First-principles data

| Crystal | Symmetry | Theory | Result |
|---|---|---|---|
| cubic RaAu | Pm-3m, #221 | r2SCAN meta-GGA | unit-cell volume 69.00 Å³; number of formula units Z 1 |
| orthorhombic TaIrCu | Cmcm, #63 | HSE06 hybrid DFT | cell volume (Z = 4) 181.9 Å³; volume per atom 15.16 Å³ |
| trigonal HfTaS2Te2 | P3m1, #156 | rVV10 | unit cell volume 151.5 Å³; number of atoms in the cell 6 |
| orthorhombic Sr2Fe4GeP3 | Amm2, #38 | PET-OMat-S (machine-learned potential) | volume of the conventional unit cell (20 atoms) 336.4 Å³ |
| triclinic Rb2InBiBr4Cl2 | P1, #1 | CAM-B3LYP | unit cell volume (Z = 1) 406.9 Å³ |
| L12 trinickel silicide | - | MS2 | unit-cell volume 41.36 Å³; number of atoms in the cell 4; volume per atom 10.34 Å³ |
| tetragonal Sc2Hf4Pd16Si7 | P4/mmm, #123 | DFT-LDA | cell volume V (58 atoms) 855.5 Å³ |
| sigma-Ta2Al | P42/mnm | r2SCAN-L | unit cell volume (Z = 10) 510.9 Å³ |
| monoclinic Ga4Se3S | Cm, #8 | r2SCAN+D3(BJ) | cell volume 379.4 Å³; number of formula units Z 2; volume per atom 23.71 Å³ |
| hexagonal In2MnFeO6 | P-6m2, #187 | PET-OMat-S (machine-learned potential) | cell volume V (Z = 1) 122.4 Å³; volume per atom 12.24 Å³ |
| hexagonal cadmium telluride | P6422, #181 | r2SCAN meta-GGA | unit cell volume (6 atoms) 188.6 Å³ |
| cubic PdMg2 | Fm-3m, #225 | EAM (force field) | unit cell volume 286.9 Å³; number of formula units Z 4 |
| trigonal MgZn2S3 | P-3m1, #164 | r2SCAN meta-GGA | conventional cell volume 100.1 Å³; number of formula units Z 1 |
| monoclinic YCoNi3Sn6 | Cm, #8 | r2SCAN meta-GGA | volume of the unit cell (22 atoms) 423.1 Å³; volume per atom 19.23 Å³ |
| cubic Sc3GaSi | Pm-3m, #221 | DFT (PBE) | unit cell volume 122.5 Å³; number of atoms in the cell 5 |
| V2Al | I4/mmm | rev-vdW-DF2 | unit-cell volume 84.83 Å³; number of formula units Z 2 |